At the r2SCAN+rVV10 level, monoclinic CrPtTe4 [P2/m] shows a resistivity times mean free path along worst axis of 46.5 ×10⁻¹⁶ Ω m².

According to r²SCAN, monoclinic Co3La6Te [P2_1/m] has a states at the Fermi level per eV per atom of its element (La 5d) of 0.74, a states at the Fermi level per eV per atom of its element (La 4f) of 0.067, a states at the Fermi level per eV per atom of its element (Co 3d) of 0.23, a states at the Fermi level per eV per atom of its element (Te 5s) of 0.010 and a states at the Fermi level per eV per atom of its element (Te 5p) of 0.082.

According to GGA-PBEsol, hexagonal Cu2Ta (11-20) [P6/mmm] (4.2 Å slab) has a density of states within about 0.2 eV of the Fermi level of 1.161 states/eV per atom.

At the HSE level, monoclinic NbSrF6 [C2] shows a sizes of the largest moments within atomic spheres (Nb) of 0.49 μB.

At the r²SCAN level, tetragonal Ga3InCu4La2 [P-4m2] shows a formation energy of -0.45 eV per atom.

At the r2SCAN+rVV10 level, hexagonal Rh2K3Cl9 [P6_3/mmc] shows a hole mass (in the ab plane) of 7.6 m_e and a hole mass (along c) of 5.7 m_e.

At the r2SCAN with spin–orbit coupling level, electron carriers in tetragonal AuCu2AsSe4 [I-42m] (remark: The undoped crystal's own electrons and holes change the coefficient by 10 μV/K or more up to 10²⁰ per cm³ at 300 K, up to 10²¹ at 600 K and up to 10²¹ at 900 K, and the second set's often at heavier doping and lower temperature too. Those values, of which some even have their sign reversed, hang on the overlap, and on giving electrons and holes the same relaxation time. r2SCAN can close a real gap) shows a Seebeck coefficient at 600 K (doping 1e+18 per cm³) of 36 μV/K, a Seebeck coefficient at 600 K (doping 1e+19 per cm³) of 35 μV/K, a Seebeck coefficient at 600 K (doping 1e+20 per cm³) of 29 μV/K and a Seebeck coefficient at 600 K (doping 1e+21 per cm³) of -31 μV/K.

At the MACE-MPA-0 (machine-learned potential) level, trigonal Hg2Cd3MgTe6 [P3m1] shows a volume of 36.6 Å³ per atom.

At the r²SCAN level, the 193Ir nuclear gamma resonance (NGR) spectrum of cubic IrNi4W [F-43m] shows an isomer shift against Ir metal (Ir) of 0.13 mm/s and a quadrupole splitting (Ir) of 0.00 mm/s.

According to r²SCAN, hexagonal Ru3MgY2 [P6_3/mmc] has a magnetic moment of 0.33 μB per atom.

At the r²SCAN level, tetragonal Al2Pt5Sc [I4/mmm] shows an interband ε2 (0.5 eV) of 21, an interband ε2 (0.75 eV) of 19, an interband ε2 (1 eV) of 27, an interband ε2 (1.25 eV) of 28, an interband ε2 (1.5 eV) of 29 and an interband ε2 (2 eV) of 21.

According to r²SCAN, tetragonal Ir4Fe5 [I4/mmm] (remark: metallic, and in good metals electrons carry most of the heat) has a bulk over shear modulus of 2.40, a longitudinal sound speed of 4.94 km/s, a transverse sound speed of 2.55 km/s, a mean sound speed of 2.86 km/s, a Debye temperature of 360 K and a minimum lattice thermal conductivity of 1.0 W/(m K).

At the r2SCAN+rVV10 level, monoclinic BiY6As3P2 [C2/m] shows a band centre from the Fermi level (filled shells, As 4s) of -10.43 eV, an electrons per atom (filled shells, As 4p) of 4.0, a band centre from the Fermi level (filled shells, As 4p) of -2.36 eV, an electrons per atom (filled shells, P 3p) of 4.0 and a band centre from the Fermi level (filled shells, P 3p) of -2.42 eV.

At the r²SCAN level, MnCo2CuN [P4/mmm] shows a density of states within about 0.2 eV of the Fermi level of 0.566 states/eV per atom, a spin polarisation near the Fermi level of -56.18 % and a largest spin moment on one atom of 3.244 μB.

According to r²SCAN, rhombohedral InPd6Ba2As [R-3m] has a plasma frequency of 1.01 eV, a rms Fermi velocity of 2.47 ×10⁵ m/s, a resistivity times mean free path of 153 ×10⁻¹⁶ Ω m², a lowest plasma frequency of 0.78 eV, a highest plasma frequency of 1.11 eV and a resistivity times mean free path along best axis of 133 ×10⁻¹⁶ Ω m².

According to r²SCAN, hexagonal NbYB4 [P6/mmm] has an elastic constant (C11) of 539 GPa, an elastic constant (C12) of 38.7 GPa, an elastic constant (C13) of 113 GPa, an elastic constant (C33) of 416 GPa and an elastic constant (C44) of 231 GPa.

At the WC level, trigonal Pb2AlYMg [P3m1] shows a lowest optical phonon at the zone centre (negative if imaginary) of 58.80 cm⁻¹.

According to rigid-ion Morse (force field), ilmenite-type zinc metastannate has a lowest optical phonon at the zone centre (negative if imaginary) of 128.8 cm⁻¹.

At the r²SCAN level, rhombohedral U3PbRb2O12 [R-3m] shows a calculated least direct gap of 2.17 eV and a calculated band gap with spin-orbit coupling of 1.75 eV.

According to r²SCAN, Al_Ge (next to 4 Ni, 4 Pt and 1 Rh) in tetragonal Ni2PtRhGe2 [P4mm] (Al doping level: 12.5%) has a lattice constant a of 3.575 Å, a lattice constant c of 6.205 Å, a mean distance from the doped site to its 9 nearest neighbours of 2.479 Å and a change in volume per atom of -0.239 %.

According to r²SCAN, SrMg4ZnIn2 [R-3m] has a unscreened plasma energy of free electrons of 4.16 eV, a least unscreened plasma energy over polarisations of 2.87 eV, a lowest plasmon of 10.97 eV, a plasmonic quality −ε1/ε2 at 633 nm of 0.81, a sunlight absorbed by an opaque piece of 26 % and a daylight through a 10 nm film of 14 %.

At the r2SCAN+U+rVV10 level, CsV2Br8 [P-1] shows a quadrupole coupling size (V) of 3.71 MHz and a highest NQR line (V) of 0.752 MHz.

At the PBE0 level, La on Hf's site next to Ta on Hf's site in HfZrO4 [Pc] (an ordered alloy) (remark: the host may rearrange around La_Hf–Ta_Hf(+2); the host may rearrange around La_Hf(+1)) shows a binding energy (positive if they attract) (La_Hf(+1) + Ta_Hf(+1) → La_Hf–Ta_Hf(+2)) of -0.04 eV.

At the PET-MAD-S 1.6 (machine-learned potential) level, triclinic In2Al3P4Sb [P1] shows a bulk modulus of 66 GPa.

According to r²SCAN, antiperovskite PbLa3C has a bulk modulus of 64 GPa.

At the r2SCAN+U level, Ba2CrTaO6 [P63/mmc] shows an electrons per atom (filled shells, Ba 5p) of 5.9, a band centre from the valence band top (filled shells, Ba 5p) of -11.24 eV, an electrons per atom (filled shells, Cr 3d) of 4.1, a band centre from the valence band top (filled shells, Cr 3d) of -2.03 eV, an electrons per atom (filled shells, Ta 5d) of 2.4 and a band centre from the valence band top (filled shells, Ta 5d) of -4.58 eV.

At the r2SCAN+rVV10 shifted to the HSE06 gap level, C4H12FeN10S4 [P-1] shows a refractive index at 589 nm (at 32° from a) of 1.82, a refractive index at 589 nm (at 12° from c) of 1.88 and a refractive index at 589 nm (at 39° from b) of 2.04.

At the r²SCAN level, hexagonal MoCaN2 [P6_3/mmc] shows a volume of 11.2 Å³ per atom.

According to r²SCAN, IrSb2 [P21/c] has a gap slope with pressure of 23.4 meV/GPa, a calculated gap slope with log volume of -2.98 eV, a calculated least direct gap slope with log volume of -2.63 eV and a hydrostatic bulk modulus of 128 GPa.

According to r²SCAN, hexagonal GaZnTi4C2 [P-6m2] has a mean interband ε2 from 800 to 2500 nm of 28.

At the r2SCAN+U level, Mg6NiO8 [Fm-3m] shows a bulk modulus of 155 GPa.

At the r²SCAN level, rhombohedral Cu3Ir2 [R-3m] shows an electrons per atom (filled shells, Ir 5d) of 8.0, a band centre from the Fermi level (filled shells, Ir 5d) of -3.35 eV, an electrons per atom (filled shells, Cu 3d) of 9.7 and a band centre from the Fermi level (filled shells, Cu 3d) of -2.78 eV.